{"compound": "Pr2Zn7Al", "space_group": "P-4m2, tetragonal", "method": "Meep, on r2SCAN", "extinction ratio of the wire-grid polariser at a wavelength of 365 nm [dB]": 30.5, "WGP transmittance at 365 nm [%]": 66}
{"compound": "YSc2MgCu4", "space_group": "R-3m", "method": "DFT (r2SCAN)", "enthalpy of formation [eV atom⁻¹]": -0.2}